Calculated properties

At the r2SCAN level, SrAg6Ga4 (P-6m2) shows a states at the Fermi level of 0.36 per eV per atom.
According to r2SCAN, Co4MnY (F-43m) has a states at the Fermi level of 1.11 per eV per atom.
According to r2SCAN, Ag6In (R-3) has a states at the Fermi level of 0.29 per eV per atom.
According to r²SCAN+U, FrNi(CO3)2 (R-3) has a states at the Fermi level of 0.20 per eV per atom.